Computed values

| compound | space group | functional | cell volume [Å³] | number of atoms in the cell |
|---|---|---|---|---|
| Li1 O5 P1 V1 | No. 39 | PET-OMat-S+D3(BJ) (machine-learned potential) | 351.0 | 32 |